Calculated properties

C22H18Br2N2O8 [C2/m, No. 12] | r2SCAN+rVV10 | energy above the hull (EAH): 214 meV per atom | E_coh per atom: 5.10 eV atom⁻¹ | D_calc: 1.89 g/cm3
Rb2K2RhO4 [C2/m] | r2SCAN meta-GGA | energy above the hull (EAH): 0.0 meV per atom | E_coh per atom: 3.52 eV atom⁻¹ | D_calc: 3.84 g/cm3
Li3YBr4Cl2 [C2, No. 5] | r2SCAN+rVV10 | energy above the hull (EAH): 10 meV per atom | E_coh per atom: 3.82 eV atom⁻¹ | D_calc: 3.44 g/cm3
TlH2Br3 [C2/c, No. 15] | r2SCAN+rVV10 | energy above the hull (EAH): 21 meV per atom | E_coh per atom: 2.39 eV atom⁻¹ | D_calc: 5.08 g/cm3 | SOC-corrected formation energy: -0.446 eV atom⁻¹
Sr2Ca2Bi2O [I4/mmm, No. 139] | r2SCAN+rVV10 | energy above the hull (EAH): 0.0 meV per atom | E_coh per atom: 4.13 eV atom⁻¹ | D_calc: 5.78 g/cm3 | SOC-corrected formation energy: -1.782 eV atom⁻¹
Pr4N2Se3 [C2/c, No. 15] | r2SCAN meta-GGA (remark: 4f levels left out) | energy above the hull (EAH): 0.0 meV per atom | D_calc: 6.16 g/cm3
EuCmV2O8 [I-4m2, No. 119] | r2SCAN meta-GGA | energy above the hull (EAH): 4 meV per atom | E_coh per atom: 6.24 eV atom⁻¹ | D_calc: 6.17 g/cm3 | total magnetic moment: 0.00 μB per formula unit
Fe3OF5 [Pm, No. 6] | r2SCAN+U | energy above the hull (EAH): 27 meV per atom | D_calc: 4.37 g/cm3
Rb2KGa3F12 [R-3m, No. 166] | r2SCAN meta-GGA | energy above the hull (EAH): 5 meV per atom | E_coh per atom: 4.21 eV atom⁻¹ | D_calc: 3.90 g/cm3
AuRhCl4 [C2/c] | r2SCAN+rVV10 | energy above the hull (EAH): 70 meV per atom | E_coh per atom: 3.14 eV atom⁻¹ | D_calc: 4.56 g/cm3 | SOC-corrected formation energy: -0.651 eV atom⁻¹
K4ScNp3O12 [Im-3m, No. 229] | r2SCAN meta-GGA | energy above the hull (EAH): 22 meV per atom | E_coh per atom: 5.69 eV atom⁻¹ | D_calc: 6.17 g/cm3 | SOC-corrected formation energy: -2.999 eV atom⁻¹
Ca2ZrO4 [Pbam, No. 55] | r2SCAN meta-GGA | energy above the hull (EAH): 0.0 meV per atom | E_coh per atom: 6.53 eV atom⁻¹ | D_calc: 4.22 g/cm3